DFT results

r2SCAN+D3(BJ) run on rhombohedral AsCaClMg (space group R-3m) finished: volume of the conventional unit cell (hexagonal axes, Z = 6) = 580.9 Å³